crystal; space group; case; method; result
yttrium orthotantalate (YTaO4); I41/amd, no. 141; -; GGA-PBEsol; "softest optical mode frequency at q = 0 (negative if unstable) 85.70 cm-1; average high-frequency dielectric constant 3.950; κ_l,avg (300 K) 2.869 W/m-K; κ_L perpendicular to c at 300 K 2.758 W/m-K; c-axis component of the lattice thermal conductivity tensor at 300 K 3.092 W/m-K; average lattice thermal conductivity of the isotopically pure crystal at 300 K 2.870 W/m-K"
RuTa2; P4/mmm, no. 123; -; SevenNet-l3i5 (machine-learned potential); softest optical mode frequency at q = 0 (negative if unstable) 29.23 cm-1
Al4As4GaSb; I-4m2, no. 119; -; PET-OMat-S (machine-learned potential); "softest optical mode frequency at q = 0 (negative if unstable) 57.36 cm-1; κ_l,avg (300 K) 26.00 W/m-K; κ_L perpendicular to c at 300 K 30.55 W/m-K; average lattice thermal conductivity of the isotopically pure crystal at 300 K 26.30 W/m-K"
AlB2-type calcium disilicide; -; -; r²SCAN; softest optical mode frequency at q = 0 (negative if unstable) -52.74 cm-1
Rh5Cu; P4/mmm; at 16 GPa; PET-OMat-S (machine-learned potential); softest optical mode frequency at q = 0 (negative if unstable) 102.4 cm-1
H3Na2Rb; Immm, no. 71; +1.5% [001] uniaxial strain, lateral dimensions fixed; r²SCAN; softest optical mode frequency at q = 0 (negative if unstable) 74.10 cm-1
caesium azide (CsN3); P4/mmm, no. 123; -; GGA-PBEsol; "softest optical mode frequency at q = 0 (negative if unstable) 92.97 cm-1; average high-frequency dielectric constant 2.718; n_avg (long-wavelength limit, mean over directions) 1.649; signed birefringence (n_ε − n_ω) 0.402"
Rb2Cs2ThO4; C2/m; -; r²SCAN+D4; "softest optical mode frequency at q = 0 (negative if unstable) 50.75 cm-1; average high-frequency dielectric constant 3.449; n_avg (long-wavelength limit, mean over directions) 1.857"
AgCu2PS4; Pmn21, no. 31; (001)-plane biaxial strain: +1.6%, cell clamped out of plane; r²SCAN; "softest optical mode frequency at q = 0 (negative if unstable) 36.97 cm-1; average high-frequency dielectric constant 7.746; n_avg (long-wavelength limit, mean over directions) 2.783"
Ru6TaZn3Zr2; Cmmm, no. 65; -; GGA-PBEsol; softest optical mode frequency at q = 0 (negative if unstable) 84.83 cm-1
Al2As2Ga3P3; Imm2, no. 44; -; r²SCAN; softest optical mode frequency at q = 0 (negative if unstable) 69.45 cm-1
Pd2Pt; P-3m1, no. 164; ε_biax = +2% in the (0001) plane; SevenNet-0 (machine-learned potential); softest optical mode frequency at q = 0 (negative if unstable) 63.90 cm-1
BrInO4Sb2; P4/mmm, no. 123; -; MACE-MPA-0 (machine-learned potential); softest optical mode frequency at q = 0 (negative if unstable) 47.61 cm-1
AlBGa3N5; R3m, no. 160; -; GGA-PBEsol; "softest optical mode frequency at q = 0 (negative if unstable) 91.29 cm-1; average high-frequency dielectric constant 5.478; n_avg (long-wavelength limit, mean over directions) 2.341; signed birefringence (n_ε − n_ω) -0.028"
GaNbRhRu; F-43m, no. 216; -; r²SCAN; softest optical mode frequency at q = 0 (negative if unstable) 141.2 cm-1
MoNb3W4; Cm, no. 8; ε_biax = +0.75% in the (001) plane; r²SCAN; softest optical mode frequency at q = 0 (negative if unstable) 144.0 cm-1